Computed values

r2SCAN with HSE06 band edges predicts that V<sub>Ge</sub> in Ca<sub>3</sub>Ge<sub>2</sub>As<sub>4</sub> in P2<sub>1</sub>/c (Wyckoff 4e, fractional coordinates (0.21, 0.63, 0.03), defect formation energy minimized over allowed chemical potentials) (remark: further charges may be stable) has an energy of defect formation with the Fermi level at the gap centre of 1.43 eV.
r2SCAN with hybrid band edges gives monolayer tungsten disulfide with an a-HfO<sub>2</sub> overlayer (remark: a learned potential made the glass; this method failed its lab check) a ΔE<sub>c</sub> (barrier for electrons) of 1.976 eV and a ΔE<sub>v</sub> (barrier for holes) of 2.167 eV.
rVV10 predicts that a sheet of rhenium telluride ReTe<sub>2</sub> in P-1 (1 monolayer) has an energy of cleavage of 0.43 J/m^2.
DFT (r2SCAN) predicts that Fe<sub>2</sub>Nd<sub>2</sub>O<sub>3</sub>Se<sub>2</sub> in I4/mmm (absolute temperature 600 K) has an intragrain lattice thermal conductivity along a for a grain size of 100 nm of 2.5 W/(m·K), a b-axis lattice thermal conductivity of a single 100 nm grain of 2.5 W/(m·K) and a c-axis lattice thermal conductivity of a single 100 nm grain of 0.57 W/(m·K).
r2SCAN+rVV10 with HSE06 band edges predicts that molybdenum(110)/hafnium oxide (101) (tetragonal zirconia structure) has an n-SBH of 2.03 eV.
r2SCAN+rVV10 predicts that the barium calcium zinc phosphide BaCaZnP<sub>2</sub> in Cmc2<sub>1</sub> has an rms vibrational amplitude of barium along a single axis at T = 0 K of 0.041 Å, an rms vibrational amplitude of calcium along a single axis at T = 0 K of 0.050 Å, an rms vibrational amplitude of zinc along a single axis at T = 0 K of 0.048 Å and an rms vibrational amplitude of phosphorus along a single axis at T = 0 K of 0.051 Å.
r2SCAN with spin–orbit coupling predicts that electrons in barium bismuth nitride Ba<sub>3</sub>BiN in P6<sub>3</sub>/mmc (remark: The undoped crystal's own electrons and holes change the coefficient by 10 μV/K or more up to 10¹⁸ per cm³ at 900 K, and the second set's often at heavier doping and lower temperature too. Those values hang on the gap, and on giving electrons and holes the same relaxation time. r2SCAN usually makes a gap too narrow. HSE06 gives these bands a gap of 0.99 eV) has a maximum power factor divided by relaxation time at room temperature of 8.0 ×10¹⁰ W/(m K² s), a maximum power factor divided by relaxation time at 600 K of 28 ×10¹⁰ W/(m K² s) and a maximum power factor divided by relaxation time at 900 K of 50 ×10¹⁰ W/(m K² s).
hybrid DFT (HSE06) gives the titanium vanadium carbide Ti<sub>2</sub>V<sub>2</sub>C<sub>3</sub> in C2/m a theoretical bandgap of 0.00 eV.
r2SCAN+rVV10 gives C14H10N2 in P21/c a conduction-band effective mass of 3.80 m0.
DFT (r2SCAN) gives the Sr-Ca-Pd-Au compound SrCaPdAu in F-43m a Fermi-level density of states g(E<sub>F</sub>) in the presence of SOC of 0.55 per eV per atom.
r2SCAN+rVV10 predicts that C<sub>17</sub>H<sub>9</sub>Cl<sub>2</sub>NO<sub>3</sub>Pb in P-1 has a density of states effective mass for electrons of 6.1 m0, a N<sub>C</sub> (300 K) of 3.7e+20 cm⁻³, an energy separation between the two lowest conduction bands of 0.14 eV, a m<sub>h</sub> of 6.5 m0, a DOS effective mass m*<sub>DOS</sub> (holes) of 7.4 m0 and an effective density of states in the valence band at room temperature of 5e+20 cm⁻³.
DFT (r2SCAN) predicts that AgCuAlF6 in P-31c has a density of states effective mass for electrons of 20 m0, a N<sub>C</sub> (300 K) of 2.3e+21 cm⁻³, an energy separation to the next conduction band of the same spin of 2.28 eV, a m<sub>h</sub> of 8.0 m0, a DOS effective mass m*<sub>DOS</sub> (holes) of 7.1 m0 and an effective density of states in the valence band at room temperature of 4.8e+20 cm⁻³.